According to r²SCAN+D3, β-cadmium tellurite has a volume of the conventional unit cell of 1184 Å³ and a number of formula units Z of 16.
According to WC, Hf2ZrTiO8 in I-4 has a volume of the conventional unit cell of 260.0 Å³ and a number of formula units Z of 2.
At the DFT-r2SCAN level, Cd4B6O13 in I-43m shows a volume of the conventional unit cell of 475.6 Å³, a number of atoms in the cell of 46 and a volume per atom of 10.34 Å³.
According to r²SCAN+rVV10, antiperovskite Y₃AlC has a volume of the conventional unit cell of 115.9 Å³ and a number of atoms in the cell of 5.
According to MACE-MPA-0 (machine-learned potential), HfSiN₂O in P2₁ has a volume of the conventional unit cell of 156.0 Å³ and a number of formula units Z of 2.
At the rVV10 level, HfWS3Se in R3m shows a volume of the conventional unit cell (hexagonal axes, Z = 3) of 378.8 Å³ and a volume per atom of 21.05 Å³.
According to EAM (force field), AgPd in P3m1 has a volume of the conventional unit cell (4 atoms) of 63.41 Å³.
At the SevenNet-l3i5 (machine-learned potential) level, Li₂ZnGeO₄ (lithium zinc germanate) in C2/m shows a volume of the conventional unit cell of 149.7 Å³ and a number of atoms in the cell of 16.
At the DFT-r2SCAN level, NiSi₂ (nickel disilicide) in Cmcm shows a volume of the conventional unit cell (Z = 12) of 531.7 Å³.
At the DFT-r2SCAN level, Sc₆Ni₂Cu in Immm shows a volume of the conventional unit cell of 688.7 Å³ and a number of atoms in the cell of 36.
At the SCAN+rVV10 level, FrLuSe₂ in R3̄m shows a volume of the conventional unit cell (hexagonal axes, 12 atoms) of 376.0 Å³ and a volume per atom of 31.33 Å³.
According to DFT-PBEsol, SiGeO₄ in Cmmm has a volume of the conventional unit cell of 104.4 Å³, a number of formula units Z of 2 and a volume per atom of 8.701 Å³.
According to DFT-HSE06, Co₃AlTiO₈ in R3̄m has a volume of the conventional unit cell (hexagonal axes, Z = 3) of 363.9 Å³.
At the DFT-PBEsol level, LiAuTe in P63/mmc shows a volume of the conventional unit cell (6 atoms) of 136.7 Å³.
At the PET-OMAD-S (machine-learned potential) level, VNbN2 in P3m1 shows a volume of the conventional unit cell of 46.41 Å³ and a number of atoms in the cell of 4.
At the DFT-HSE06 level, Mn5S4Se in Cm (remark: not the ground state) shows a volume of the conventional unit cell (20 atoms) of 472.1 Å³.
At the DFT-r2SCAN level, O3-type sodium chromium disulfide in R3̄m shows a volume of the conventional unit cell (hexagonal axes) of 214.4 Å³ and a number of atoms in the cell of 12.
At the DFT-HSE06 level, CoNiCuGa2 in P3m1 shows a volume of the conventional unit cell (5 atoms) of 65.81 Å³ and a volume per atom of 13.16 Å³.
According to DFT-r2SCAN, Fe₆Si₂B in P6̄2m has a volume of the conventional unit cell (9 atoms) of 96.21 Å³.
At the PBEsol+D3(BJ) level, GaSe (gallium selenide) in P6₃/mmc shows a volume of the conventional unit cell of 94.06 Å³ and a number of atoms in the cell of 4.
At the DFT-PBE level, Sc₂O₃ (scandium oxide) in C2/m shows a volume of the conventional unit cell of 263.6 Å³ and a number of formula units Z of 4.
At the r²SCAN+U level, Cs2CrCl6 in I4/mmm shows a volume of the conventional unit cell of 543.8 Å³ and a number of formula units Z of 2.
At the DFT-PBEsol level, SrTlAlSe₄ in P4/nbm shows a volume of the conventional unit cell (Z = 2) of 399.0 Å³.
According to DFT-PBEsol, In₂AlGaP₃As in Cm has a volume of the conventional unit cell of 372.2 Å³, a number of formula units Z of 2 and a volume per atom of 23.26 Å³.